DFT results

| compound | symmetry | theory | remark | result |
|---|---|---|---|---|
| Nb2RuIrO8 | Imm2 | MACE-MPA-0 (machine-learned potential) | - | unit cell volume 279.5 Å³; number of formula units Z 2; volume per atom 11.65 Å³ |
| AuGa2 | Fm-3m | PBEsol | - | unit cell volume (Z = 4) 225.6 Å³ |
| tetragonal Ta₄Ra₄O₁₁ | P4/mmm, No. 123 | r²SCAN | - | unit cell volume 283.5 Å³; number of formula units Z 1; volume per atom 14.92 Å³ |
| tetragonal AlCuAgCo | I-4m2, No. 119 | PBEsol | - | unit cell volume (8 atoms) 104.2 Å³ |
| tetragonal SnAgNiPd | I-4m2, No. 119 | SevenNet-0 (machine-learned potential) | doubtful: it relaxed to a cell whose proportions differ from the given one's by over 8% | unit cell volume 129.0 Å³; number of formula units Z 2 |
| monoclinic Al₄FeMn₂ | C2/m, No. 12 | r²SCAN | - | unit cell volume 192.1 Å³; number of formula units Z 2 |
| GaAuH2O4 | Pm | PBE | - | unit cell volume 75.09 Å³; number of formula units Z 1 |
| orthorhombic Pt₂ZnBaO₆ | Amm2, No. 38 | MACE-MPA-0 (machine-learned potential) | - | unit cell volume (20 atoms) 253.1 Å³ |
| tetragonal Li₂SrTe₂ | I4/mmm, No. 139 | vdW-DF3-opt2 | - | unit cell volume (10 atoms) 262.7 Å³ |
| rhombohedral K₃Rb₃TeS₂Se₃ | R3, No. 146 | HSE06 | - | unit cell volume (hexagonal axes) 1359 Å³; number of atoms in the cell 36 |
| tetragonal Al₂CuNi | P4/mmm, No. 123 | PBEsol | - | unit cell volume (Z = 1) 49.07 Å³ |
| tetragonal In₂MgS₄ | I-42m, No. 121 | r²SCAN | - | unit cell volume 355.9 Å³; number of formula units Z 2 |
| tetragonal CuPdHf | I4mm, No. 107 | r²SCAN | - | unit cell volume (Z = 2) 95.42 Å³ |
| trigonal PdRh | P-3m1, No. 164 | r²SCAN | - | unit cell volume (Z = 2) 57.48 Å³ |
| stannite SnCdCu₂Te₄ | - | r2SCAN+rVV10 | - | unit cell volume (16 atoms) 475.7 Å³ |
| YFeB | P4/nmm | r²SCAN | - | unit cell volume (Z = 2) 95.46 Å³; volume per atom 15.91 Å³ |
| tetragonal Bi₂AuBa₅ | I4/mcm, No. 140 | PBE | - | unit cell volume 1365 Å³; number of formula units Z 4 |
| InB4P3As2 | I-4m2 | GFN1-xTB (tight binding) | - | unit cell volume (Z = 2) 292.8 Å³; volume per atom 14.64 Å³ |
| ZrIrRhNi | Pmmm | SevenNet-l3i5 (machine-learned potential) | - | unit cell volume 60.61 Å³; number of atoms in the cell 4; volume per atom 15.15 Å³ |
| CeTm2O4 | R-3m | r2SCAN+U | - | unit cell volume (hexagonal axes) 1152 Å³; number of formula units Z 12 |
| rhombohedral Bi₂AgSbO₆ | R3, No. 146 | r²SCAN | - | unit cell volume (hexagonal axes, Z = 3) 440.7 Å³ |
| CaCoGe2O6 | C2/c | HSE06 | - | unit cell volume (Z = 4) 482.0 Å³ |
| orthorhombic ReCu₂Cl₆ | Pnn2, No. 34 | r2SCAN+rVV10 | - | unit cell volume 387.5 Å³; number of formula units Z 2 |
| hexagonal Mo₂Cs₃O₇Br | P6₃/mmc, No. 194 | r²SCAN | - | unit cell volume 594.9 Å³; number of formula units Z 2; volume per atom 22.88 Å³ |
| hexagonal RuNi₇ | P-6m2, No. 187 | MACE-MPA-0 (machine-learned potential) | - | unit cell volume 90.85 Å³; number of atoms in the cell 8 |
| tetragonal Sc₂Se | I4/mmm, No. 139 | PET-OMat-S (machine-learned potential) | - | unit cell volume 235.7 Å³; number of formula units Z 4; volume per atom 19.64 Å³ |
| Cr3Si-type PbZr₃ | - | r²SCAN | - | unit cell volume 183.4 Å³; number of atoms in the cell 8 |
| cubic CsBH₄ | F-43m, No. 216 | HSE06 | - | unit cell volume 402.2 Å³; number of formula units Z 4 |
| rhombohedral TiCoO₃ | R-3, No. 148 | PET-OMat-S (machine-learned potential) | - | unit cell volume (hexagonal axes) 316.4 Å³; number of formula units Z 6 |
| α-SrHPO₄ | P-1, No. 2 | HSE06 | - | unit cell volume (28 atoms) 349.4 Å³ |
| cubic AlCuAgMn | F-43m, No. 216 | MACE-MPA-0 (machine-learned potential) | - | unit cell volume (Z = 4) 237.6 Å³ |
| orthorhombic Ni₃Rb₂S₄ | Fmmm, No. 69 | SevenNet-0 (machine-learned potential) | - | unit cell volume (36 atoms) 837.3 Å³ |